At the r2SCAN+U level, α1-Cr2P2O7 shows an energy above hull of 39 meV/atom and a density of 3.52 g/cm³.
According to r2SCAN+rVV10, TlHoS2 (space group R-3m, #166) has a field gradient Vzz (Tl) of -7.87 ×10²¹ V/m², a field gradient's asymmetry (Tl) of 0.00, a field gradient Vzz (S) of 1.14 ×10²¹ V/m², a field gradient's asymmetry (S) of 0.00, a quadrupole coupling size (S) of 1.91 MHz and a highest NQR line (S) of 0.957 MHz.
At the DFT-PBEsol level, Pd3Ni2AgIn2 (space group R3m) shows a theoretical band gap of 0.00 eV.
According to r2SCAN+rVV10, without spin-orbit coupling, over all directions, 2H-CdI2 (space group P-3m1, #164) has a mean electron mass of 0.53 electron masses.
According to r2SCAN+U+rVV10, PbCoBr4 (space group Cmcm) has a mean electron mass of 14.00 electron masses.
According to DFT-r2SCAN, YNbN2 (space group P63/mmc, #194) has a mean on site force constant (Y) of 266 N/m, a mean on site force constant (Nb) of 342 N/m and a mean on site force constant (N) of 228 N/m.
According to PBEsol+DMFT at 600 K, MnSi2B2O8 (space group Pnma, #62) (double counting: following, bands: pbesol, kelvin: 600) has a magnetic ions' share of the states at the poorer edge of the gap by DMFT, taken as 0 if there is no gap or a wide band sets it of 62 %.
According to r2SCAN+rVV10, glassy (Al2O3)0.25(ZrO2)0.338(HfO2)0.275(TeO2)0.137 (remark: a learned potential made the glass) has a density of 5.729 g/cm³, a Young's modulus of 129.770 GPa, a mean coordination of the cations of 5.561, a mean bond length of 2.013 Å and a formation energy of -3.197 eV/atom.